compound & symmetry & theory & result \\
\hline
YScAu$_2$Ge$_2$ & P3m1 & DFT-r2SCAN & density 9.42 g/cm³; energy above competing phases 3 meV/atom; cohesive energy 4.64 eV/atom; states at Fermi level 0.14 per eV per atom \\
Ga$_6$NP$_2$As$_3$ & Cm & DFT-r2SCAN & lattice constant a 14.20 Å; lattice constant b 3.820 Å; lattice constant c 9.085 Å; density 5.042 g/cm³; mean distance to the nearest neighbour 2.250 Å; β of the conventional cell 106.0 ° \\
BaAl$_2$S$_4$ & I422 & Slack's formula on r²SCAN's elastic constants & lattice thermal conductivity at 300 K by Slack's formula 4.6 W/(m K) \\
FeCrF$_6$ & R$\bar{3}$ & PBE0 & volume 12.9 Å³ per atom \\